Crystal  Space group  Case  Theory  Remark  Result
C3H7NO2Se  P212121, #19  -  r2SCAN+D3(BJ)-ATM  doubtful  reciprocal of the direction-averaged inverse hole effective mass 7.688 m_e
strontium calcium oxide Sr2CaO3  P-3m1, #164  -  SOGGA  -  reciprocal of the direction-averaged inverse hole effective mass 0.798 m_e; Hill shear modulus 63.88 GPa; aggregate Young's modulus Y (VRH) 158.0 GPa; C11 179.8 GPa; C12 57.69 GPa
SrCu3Ge4O12  Im-3, #204  -  revTPSS  doubtful  reciprocal of the direction-averaged inverse hole effective mass 4.231 m_e
C9H10P2  P21  -  rVV10  doubtful  reciprocal of the direction-averaged inverse hole effective mass 7.012 m_e
Na2Ge4O9  Pca21, #29  -  vdW-DF-cx  -  reciprocal of the direction-averaged inverse hole effective mass 2.379 m_e
Cd4S3Te  P-4m2, #115  -  r2SCAN  doubtful  reciprocal of the direction-averaged inverse hole effective mass 0.585 m_e
C6Br3F3  C2/c  -  LDA  doubtful  reciprocal of the direction-averaged inverse hole effective mass 2.983 m_e
TlNbOBr4  C2, #5  -0.8% (010) biaxial strain  r2SCAN+rVV10  -  reciprocal of the direction-averaged inverse hole effective mass 0.597 m_e; E(ε) − E(0) 0.573 meV per atom; half-trace of the in-plane stress tensor (compression negative) -0.343 GPa
scandium sulfide Sc2S3  Fddd, #70  uniaxial [001] strain of +1.6%, laterally clamped  r2SCAN  -  reciprocal of the direction-averaged inverse hole effective mass 0.541 m_e; E(ε) − E(0) 2.158 meV per atom; stress along the uniaxial loading direction (positive for tension) 1.989 GPa
KLiCdO2  P3m1  -  MVS  -  reciprocal of the direction-averaged inverse hole effective mass 1.175 m_e
Cd3MgSe2S2  R3m, #160  4/4 superlattice  r2SCAN  -  reciprocal of the direction-averaged inverse hole effective mass 0.430 m_e
ScSeF  C2/m, #12  -  vdW-DF-cx  -  reciprocal of the direction-averaged inverse hole effective mass 0.735 m_e
cadmium zinc selenide Cd3Zn4Se7  R3, #146  -  PBEsol  -  reciprocal of the direction-averaged inverse hole effective mass 0.183 m_e; Hill shear modulus 21.95 GPa; aggregate Young's modulus Y (VRH) 58.57 GPa; C11 93.60 GPa; C12 43.80 GPa
Na2Mg2SbBi  P4mm, #99  -  r2SCAN+rVV10  -  reciprocal of the direction-averaged inverse hole effective mass 0.362 m_e
InAl4Sb5  Imm2  -  mTASK  -  reciprocal of the direction-averaged inverse hole effective mass 0.240 m_e
GaAl4P4As  R3m, #160  under +2.4% shear between [0001] and [11-20]  LDA  -  reciprocal of the direction-averaged inverse hole effective mass 0.311 m_e